Ba₂ZnGe (P2₁/m) by r2SCAN meta-GGA (remark: metallic, and in good metals electrons carry most of the heat) -> bulk over shear modulus 1.74, longitudinal sound speed 2.89 km/s, transverse sound speed 1.65 km/s, mean sound speed 1.83 km/s, Debye temperature 167 K, minimum lattice thermal conductivity 0.32 W/(m K)
Ag₆AuSn (P-6m2) by r2SCAN meta-GGA (remark: metallic, and in good metals electrons carry most of the heat) -> bulk over shear modulus 3.56, longitudinal sound speed 3.54 km/s, transverse sound speed 1.60 km/s, mean sound speed 1.81 km/s, Debye temperature 205 K, minimum lattice thermal conductivity 0.55 W/(m K)
C₁₆H₁₂CdN₂O₈ (P2/c) by r2SCAN+rVV10 -> bulk over shear modulus 2.58, longitudinal sound speed 3.87 km/s, transverse sound speed 1.95 km/s, mean sound speed 2.19 km/s, Debye temperature 298 K, minimum lattice thermal conductivity 0.90 W/(m K)
Cd₅TeS₄ (P3m1) by r2SCAN+rVV10 -> bulk over shear modulus 3.84, longitudinal sound speed 3.90 km/s, transverse sound speed 1.71 km/s, mean sound speed 1.93 km/s, Debye temperature 192 K, minimum lattice thermal conductivity 0.46 W/(m K)
C₁₂H₁₄N₄S₂ (P-1) by r2SCAN+rVV10 -> bulk over shear modulus 2.23, longitudinal sound speed 3.63 km/s, transverse sound speed 1.93 km/s, mean sound speed 2.15 km/s, Debye temperature 298 K, minimum lattice thermal conductivity 0.90 W/(m K)
Na₂Ca₃Ta₂O₉ (R32) by r2SCAN meta-GGA -> bulk over shear modulus 1.54, longitudinal sound speed 5.17 km/s, transverse sound speed 3.05 km/s, mean sound speed 3.38 km/s, Debye temperature 417 K, minimum lattice thermal conductivity 1.1 W/(m K)
MgSnTeO₆ (P321) by r2SCAN meta-GGA -> bulk over shear modulus 1.93, longitudinal sound speed 6.56 km/s, transverse sound speed 3.63 km/s, mean sound speed 4.05 km/s, Debye temperature 534 K, minimum lattice thermal conductivity 1.5 W/(m K)
Sr₂Pd₃Bi₂ (C2/m) by r2SCAN+rVV10 (remark: metallic, and in good metals electrons carry most of the heat) -> bulk over shear modulus 3.35, longitudinal sound speed 3.25 km/s, transverse sound speed 1.50 km/s, mean sound speed 1.69 km/s, Debye temperature 173 K, minimum lattice thermal conductivity 0.41 W/(m K)
C6H22Cl4N2Sn (P-1) by r2SCAN+rVV10 -> bulk over shear modulus 2.08, longitudinal sound speed 3.66 km/s, transverse sound speed 1.98 km/s, mean sound speed 2.21 km/s, Debye temperature 303 K, minimum lattice thermal conductivity 0.90 W/(m K)
Ti₃Mn₂Pd (P4/mmm) by r2SCAN meta-GGA (remark: metallic, and in good metals electrons carry most of the heat) -> bulk over shear modulus 2.41, longitudinal sound speed 6.33 km/s, transverse sound speed 3.27 km/s, mean sound speed 3.66 km/s, Debye temperature 454 K, minimum lattice thermal conductivity 1.2 W/(m K)
BaGdAuSe3 (Cmcm) by r2SCAN+rVV10 -> bulk over shear modulus 2.04, longitudinal sound speed 3.39 km/s, transverse sound speed 1.85 km/s, mean sound speed 2.06 km/s, Debye temperature 205 K, minimum lattice thermal conductivity 0.44 W/(m K)
C₁₆H₁₆Cl₄N₂O₆U (P-1) by r2SCAN+rVV10 -> bulk over shear modulus 2.48, longitudinal sound speed 3.46 km/s, transverse sound speed 1.77 km/s, mean sound speed 1.98 km/s, Debye temperature 260 K, minimum lattice thermal conductivity 0.75 W/(m K)
GaSe (C2/m) by r2SCAN+rVV10 -> bulk over shear modulus 1.62, longitudinal sound speed 2.99 km/s, transverse sound speed 1.74 km/s, mean sound speed 1.93 km/s, Debye temperature 197 K, minimum lattice thermal conductivity 0.42 W/(m K); vs measured: GaSe (hexagonal, P63/mmc): Debye temperature 190 K (0 K)
La₈AuSn₂ (C2/m) by r2SCAN meta-GGA (remark: metallic, and in good metals electrons carry most of the heat) -> bulk over shear modulus 2.89, longitudinal sound speed 2.80 km/s, transverse sound speed 1.36 km/s, mean sound speed 1.53 km/s, Debye temperature 142 K, minimum lattice thermal conductivity 0.30 W/(m K)
NbSbO₅ (C2/c) by r2SCAN meta-GGA -> bulk over shear modulus 2.02, longitudinal sound speed 7.68 km/s, transverse sound speed 4.20 km/s, mean sound speed 4.68 km/s, Debye temperature 605 K, minimum lattice thermal conductivity 1.7 W/(m K)
NiTa₂Te₂O₁₀ (P-1) by r2SCAN+U -> bulk over shear modulus 1.27, longitudinal sound speed 4.59 km/s, transverse sound speed 2.85 km/s, mean sound speed 3.14 km/s, Debye temperature 402 K, minimum lattice thermal conductivity 1.1 W/(m K)